First-principles data

When CeCrOS2 (C2/m) is calculated with r2SCAN, the D_calc is 5.32 g cm⁻³.
We ran r2SCAN+rVV10 on SnNbS2 (P63/mmc) and found that its D_calc is 5.50 g cm⁻³, its decomposition energy (negative if stable) is -20 meV/atom, its cohesive energy per atom is 5.11 eV atom⁻¹ and its electronic DOS g(E_F) is 0.27 per eV per atom. Measurements on SnNbS2 (P63/mmc) find a density of 5.51 g/cm³ (X-ray density, X-ray powder diffraction).
We ran r2SCAN on C4Hf2NbTa (P2/m, no. 10) and found that its D_calc is 11.97 g cm⁻³, its ⟨d_NN⟩ is 2.259 Å, its unit-cell parameter a is 5.567 Å, its lattice constant b is 3.213 Å, its unit-cell parameter c is 5.581 Å and its conventional-cell β is 109.4 deg.
We ran r2SCAN on CHf2N3Zr2 (R-3m, no. 166) and found that its D_calc is 10.18 g cm⁻³, its decomposition energy (negative if stable) is 49 meV/atom, its cohesive energy per atom is 7.47 eV atom⁻¹ and its electronic DOS g(E_F) is 0.29 per eV per atom.
We ran r2SCAN on CsRbHfO3 (P21/m) and found that its D_calc is 6.02 g cm⁻³, its decomposition energy (negative if stable) is -6 meV/atom and its cohesive energy per atom is 5.42 eV atom⁻¹.
When amorphous 65.4Bi2O3·13.1Nb2O5·8.4Ta2O5·13.1TiO2 is calculated with r2SCAN+rVV10 (remark: a learned potential made the glass), the material density is 7.76 g cm⁻³.
When Bi16HgO48Sr7 (P-31m, no. 162) is calculated with HSE06, the D_calc is 7.21 g cm⁻³ and the decomposition energy (negative if stable) is 42 meV/atom.
We ran r2SCAN on Ac2CTe (R-3m) and found that its D_calc is 8.06 g cm⁻³, its decomposition energy (negative if stable) is 152 meV/atom and its cohesive energy per atom is 5.10 eV atom⁻¹.
We ran r2SCAN on Ge2IrMgRh2 (Pnma, no. 62) and found that its D_calc is 10.40 g cm⁻³, its cohesive energy per atom is 5.08 eV atom⁻¹ and its electronic DOS g(E_F) is 0.316 per eV per atom.
When HfNiSi2Ti (Pmc21, no. 26) is calculated with r2SCAN, the D_calc is 7.742 g cm⁻³, the ⟨d_NN⟩ is 2.432 Å, the unit-cell parameter a is 3.972 Å, the lattice constant b is 6.067 Å, the unit-cell parameter c is 6.075 Å and the average bond length from Ti to its 15 closest atoms is 2.909 Å.
When PbFCl-type OSZr is calculated with r2SCAN+rVV10, the D_calc is 5.64 g cm⁻³, the decomposition energy (negative if stable) is 8 meV/atom and the cohesive energy per atom is 6.81 eV atom⁻¹. Measurements on OSZr (cubic, P213) find a density of 4.87 g/cm³.
We ran r2SCAN on Pr3Lu3CrSbTe (Pnnm) and found that its D_calc is 7.63 g cm⁻³, its decomposition energy (negative if stable) is 212 meV/atom and its electronic DOS g(E_F) is 0.66 per eV per atom.
We ran r2SCAN on AgI4K5 (I4/m, no. 87) and found that its D_calc is 3.04 g cm⁻³, its decomposition energy (negative if stable) is 52 meV/atom and its cohesive energy per atom is 2.53 eV atom⁻¹.
When amorphous 53.8Ta2O5·46.2TiO2 is calculated with r2SCAN+rVV10 (remark: a learned potential made the glass), the material density is 6.70 g cm⁻³.
We ran r2SCAN on Fe13Si3 (Pm-3m, no. 221) and found that its D_calc is 7.42 g cm⁻³.
When LiCuO2 (C2/m) is calculated with r2SCAN+U, the D_calc is 4.59 g cm⁻³ and the decomposition energy (negative if stable) is 17 meV/atom.
We ran r2SCAN on amorphous W68Ta21Si11 (remark: a learned potential made the glass) and found that its material density is 16.758 g cm⁻³, its average coordination number Z is 12.62, its average bond distance is 2.878 Å and its formation energy per atom is 0.218 eV atom⁻¹.
We ran r2SCAN on B2O6Sr3 (R-3c, no. 167) and found that its D_calc is 4.26 g cm⁻³.
We ran r2SCAN+rVV10 on amorphous SiO0.348N1.101 (remark: a learned potential made the glass) and found that its material density is 2.95 g cm⁻³.
We ran r2SCAN+rVV10 on Cs2NaNbSe4 (Fddd, no. 70) and found that its D_calc is 3.88 g cm⁻³, its decomposition energy (negative if stable) is 29 meV/atom and its cohesive energy per atom is 3.82 eV atom⁻¹.
When MnPd6Ti (P4/mmm, no. 123) is calculated with PBEsol, the D_calc is 10.70 g cm⁻³, the ⟨d_NN⟩ is 2.719 Å, the unit-cell parameter a is 3.858 Å, the unit-cell parameter c is 7.730 Å and the avg. NN distance at the Ti site (12 neighbors) is 2.720 Å.
When C5H12Se4 (I-4, no. 82) is calculated with r2SCAN+rVV10, the D_calc is 2.470 g cm⁻³, the ⟨d_NN⟩ is 1.257 Å, the unit-cell parameter a is 7.939 Å and the average first-shell bond length around the Se site is 1.474 Å.
We ran r2SCAN on Ca4O9Ta2 (P-3c1, no. 165) and found that its D_calc is 5.48 g cm⁻³, its decomposition energy (negative if stable) is 16 meV/atom and its cohesive energy per atom is 6.65 eV atom⁻¹.
We ran r2SCAN+rVV10 on Mo2Te3 (R-3, no. 148) and found that its D_calc is 7.59 g cm⁻³, its decomposition energy (negative if stable) is 103 meV/atom, its cohesive energy per atom is 4.10 eV atom⁻¹ and its electronic DOS g(E_F) is 0.29 per eV per atom.